DFT results

Within r2SCAN, Y$_{3}$SbO$_{7}$ in Cmcm is found to have a calculated density of 5.72 g/cm3, an E$_{compound}$ − E$_{competing}$ phases of -53 meV per atom and a cohesive energy per atom of 6.41 eV per atom. Within r2SCAN, CoF$_{2}$ in P$\bar{3}$m1 is found to have a calculated density of 4.67 g/cm3, an E$_{compound}$ − E$_{competing}$ phases of 50 meV per atom and a cohesive energy per atom of 4.36 eV per atom. Experiment gives CoF2 (P42/mnm) a density of 4.46 g/cm³ (298 K) and a cohesive energy of 4.37 eV per atom (heats of formation). Within PBEsol, B2 CoAl in Pm$\bar{3}$m (+1.6% biaxial strain parallel to (001)) is found to have a calculated density of 6.220 g/cm3, an avg. NN distance r$_{NN}$ of 2.461 angstrom, a minimum first-shell coordination distance d$_{min}$ of Al of 2.461 angstrom, a longest Al bond length in the first coordination shell of 2.461 angstrom and a strain component in the direction normal to (001) of -1.202 %. As measured, unstrained CoAl (Pm-3m) has a density of 6.04 g/cm³. Within r2SCAN+D4, AlOI in Pmmn is found to have a calculated density of 4.88 g/cm3 and an E$_{compound}$ − E$_{competing}$ phases of 212 meV per atom. thortveitite-type In$_{2}$Si$_{2}$O$_{7}$ was studied in r2SCAN, where its calculated density equals 5.01 g/cm3, its E$_{compound}$ − E$_{competing}$ phases equals -21 meV per atom and its cohesive energy per atom equals 5.60 eV per atom. Measurements on it find a density of 5112 kg/m³. Within r2SCAN, NiPt$_{5}$Ga$_{2}$ in I4/mmm is found to have a calculated density of 16.89 g/cm3, an E$_{compound}$ − E$_{competing}$ phases of 17 meV per atom, a cohesive energy per atom of 5.29 eV per atom and a density of states at the Fermi energy of 0.48 per eV per atom. WN$_{2}$Cl$_{4}$ in I4/m was studied in r2SCAN+U+rVV10, where its calculated density equals 3.75 g/cm3 and its E$_{compound}$ − E$_{competing}$ phases equals 104 meV per atom. Within r2SCAN, Li$_{6}$SrCa$_{2}$O$_{6}$ in R$\bar{3}$ is found to have a calculated density of 3.09 g/cm3, an E$_{compound}$ − E$_{competing}$ phases of 49 meV per atom and a cohesive energy per atom of 4.56 eV per atom. RbFe(SeO$_{3}$)(SeO$_{4}$) in R$\bar{3}$m was studied in r2SCAN+U, where its calculated density equals 3.90 g/cm3 and its E$_{compound}$ − E$_{competing}$ phases equals 0 meV per atom. Within r2SCAN+rVV10, UOTe in P4/nmm is found to have a calculated density of 10.44 g/cm3, an E$_{compound}$ − E$_{competing}$ phases of -52 meV per atom, a cohesive energy per atom of 6.20 eV per atom and a density of states at the Fermi energy of 0.17 per eV per atom. When it is measured, the density is 10.55 g/cm³ (tetragonal). Within r2SCAN, ZrPtGe in Pnma is found to have a calculated density of 11.60 g/cm3, an E$_{compound}$ − E$_{competing}$ phases of 58 meV per atom, a cohesive energy per atom of 6.15 eV per atom and a density of states at the Fermi energy of 0.07 per eV per atom. HfNb$_{2}$V$_{6}$ in P$\bar{3}$m1 (treated as non-magnetic) was studied in PBE, where its calculated density equals 7.94 g/cm3, its cohesive energy per atom equals 5.87 eV per atom and its density of states at the Fermi energy equals 2.15 per eV per atom. Within r2SCAN, FeSbTe in P2$_{1}$/c is found to have a calculated density of 7.91 g/cm3, an E$_{compound}$ − E$_{competing}$ phases of 82 meV per atom, a cohesive energy per atom of 3.17 eV per atom and a density of states at the Fermi energy of 0.13 per eV per atom. As measured, it has a density of 7.97 g/cm³ (arsenopyrite type, 298 K, X-ray density). Within r2SCAN+U, Na2MnI2Br2 in Cmmm is found to have a calculated density of 3.86 g/cm3 and an E$_{compound}$ − E$_{competing}$ phases of 8 meV per atom. La4RuPb12 in Im-3m (no spin) was studied in r2SCAN, where its calculated density equals 10.44 g/cm3, its cohesive energy per atom equals 3.69 eV per atom and its density of states at the Fermi energy equals 0.583 per eV per atom. vacancy-ordered double perovskite K2PdCl6 in Fm-3m was studied in r2SCAN+rVV10, where its calculated density equals 2.96 g/cm3, its E$_{compound}$ − E$_{competing}$ phases equals -128 meV per atom and its cohesive energy per atom equals 3.04 eV per atom. Within PBE, LiMg4B3N6 in Im-3m is found to have a calculated density of 2.46 g/cm3, an E$_{compound}$ − E$_{competing}$ phases of 212 meV per atom and a cohesive energy per atom of 4.88 eV per atom. Tb$_{2}$Cu$_{7}$Ga$_{3}$ in P2/m was studied in r2SCAN, where its calculated density equals 8.83 g/cm3, its E$_{compound}$ − E$_{competing}$ phases equals -1 meV per atom and its density of states at the Fermi energy equals 0.38 per eV per atom. Within r2SCAN, LuHfTaO$_{6}$ in Pc is found to have a calculated density of 9.94 g/cm3, an E$_{compound}$ − E$_{competing}$ phases of 32 meV per atom and a cohesive energy per atom of 7.55 eV per atom. Within r2SCAN+rVV10, VRuSb in I4mm is found to have a calculated density of 8.08 g/cm3, a cohesive energy per atom of 4.91 eV per atom and a density of states at the Fermi energy of 0.788 per eV per atom. Within r2SCAN, OsO$_{3}$ in Pm$\bar{3}$m is found to have a calculated density of 7.63 g/cm3, a cohesive energy per atom of 5.21 eV per atom and a density of states at the Fermi energy of 0.37 per eV per atom. Ir$_{6}$PtB$_{3}$ in R3m was studied in r2SCAN, where its calculated density equals 18.83 g/cm3, its cohesive energy per atom equals 6.83 eV per atom and its density of states at the Fermi energy equals 0.72 per eV per atom. Within r2SCAN, CuNiF6 in R-3 is found to have a calculated density of 4.52 g/cm3 and a cohesive energy per atom of 3.52 eV per atom. RaSrNH in R$\bar{3}$m was studied in r2SCAN+rVV10, where its calculated density equals 6.23 g/cm3, its E$_{compound}$ − E$_{competing}$ phases equals 14 meV per atom and its cohesive energy per atom equals 3.35 eV per atom. Within r2SCAN, CeIr$_{4}$B$_{4}$ in P4$_{2}$/n is found to have a calculated density of 13.57 g/cm3 and a density of states at the Fermi energy of 0.57 per eV per atom. TiV$_{2}$H$_{6}$ in Immm (treated as non-magnetic) was studied in r2SCAN, where its calculated density equals 4.47 g/cm3, its cohesive energy per atom equals 3.45 eV per atom and its density of states at the Fermi energy equals 0.38 per eV per atom. La$_{3}$SbSe$_{2}$ in I4/mmm was studied in r2SCAN+rVV10, where its calculated density equals 6.34 g/cm3, its E$_{compound}$ − E$_{competing}$ phases equals 25 meV per atom, its cohesive energy per atom equals 5.48 eV per atom and its density of states at the Fermi energy equals 0.47 per eV per atom. Within r2SCAN, D019 MoRh3 in P63/mmc is found to have a calculated density of 12.00 g/cm3, an E$_{compound}$ − E$_{competing}$ phases of -45 meV per atom, a cohesive energy per atom of 5.75 eV per atom and a density of states at the Fermi energy of 0.84 per eV per atom. Li5Hg3 in R-3m was studied in r2SCAN+rVV10, where its calculated density equals 7.78 g/cm3, its E$_{compound}$ − E$_{competing}$ phases equals 0 meV per atom, its cohesive energy per atom equals 1.62 eV per atom and its density of states at the Fermi energy equals 0.29 per eV per atom. Th$_{2}$Co$_{15}$Al$_{2}$ in R$\bar{3}$m was studied in r2SCAN, where its calculated density equals 9.27 g/cm3, its E$_{compound}$ − E$_{competing}$ phases equals 35 meV per atom, its cohesive energy per atom equals 4.86 eV per atom and its density of states at the Fermi energy equals 0.64 per eV per atom. Li$_{5}$Pb in P$\bar{3}$m1 was studied in r2SCAN, where its calculated density equals 3.56 g/cm3, its cohesive energy per atom equals 2.07 eV per atom and its density of states at the Fermi energy equals 0.41 per eV per atom. Tl$_{2}$Mo$_{3}$Te$_{3}$ in P$\bar{6}$m2 was studied in r2SCAN+rVV10, where its calculated density equals 8.18 g/cm3, its E$_{compound}$ − E$_{competing}$ phases equals 112 meV per atom, its cohesive energy per atom equals 3.98 eV per atom and its density of states at the Fermi energy equals 0.76 per eV per atom.